Calculated properties

BeBr4Cu2 (I-42m, no. 121) was studied in DFT-LDA, where its lowest optical-branch frequency at the BZ center (negative for an imaginary mode) equals 55.65 cm^-1.
Within HSE06+SOC, CdCu2GeSTe3 (Cm, no. 8) is found to have a S (undoped, 600 K) of -180 μV/K and a S (undoped, 900 K) of -139 μV/K.